At the r²SCAN+rVV10 level, Sn<sub>2</sub>Au<sub>2</sub>O<sub>3</sub> (Pm) shows a cell volume of 212.0 Å³ and a number of atoms in the cell of 14.
At the PBEsol level, MoHfO<sub>5</sub> (Pm) shows a unit cell volume (7 atoms) of 93.97 Å³ and a volume per atom of 13.42 Å³.
At the PBEsol level, CuPt-ordered In<sub>2</sub>PAs (R3m) shows a volume of the conventional unit cell (hexagonal axes) of 319.6 Å³ and a number of formula units Z of 3.
According to SCAN, β-Na<sub>2</sub>S<sub>2</sub> (P6<sub>3</sub>/mmc) has a volume of the unit cell of 172.5 Å³ and a number of atoms in the cell of 8.
At the r²SCAN+rVV10 level, LiCdBr3 (R3c) shows a conventional cell volume (hexagonal axes) of 758.4 Å³ and a number of atoms in the cell of 30.
According to r2SCAN, Zr2RuRh (Fm-3m) has a cell volume V of 279.7 Å³ and a number of formula units Z of 4.
According to r²SCAN+rVV10, In<sub>5</sub>TlS<sub>6</sub> (P2<sub>1</sub>/m) has a unit-cell volume (24 atoms) of 601.4 Å³ and a volume per atom of 25.06 Å³.
According to r²SCAN+U, FeBi<sub>2</sub>O<sub>2</sub>F<sub>4</sub> (P2<sub>1</sub>/c) has a unit cell volume (Z = 2) of 245.5 Å³.
At the optB88-vdW level, CuGeBi (F-43m) shows a conventional cell volume (12 atoms) of 270.8 Å³.
At the revPBE level, Ni<sub>7</sub>CoSi<sub>4</sub> (P-3m1) shows a volume of the unit cell (12 atoms) of 134.9 Å³.
At the r²SCAN+rVV10 level, AgMnTe2 (P4/mmm) shows a unit-cell volume (4 atoms) of 97.08 Å³.
According to PET-MAD-S 1.6+D3(BJ) (machine-learned potential), 2H-SnS2 (P-3m1) has a cell volume V (Z = 1) of 68.67 Å³.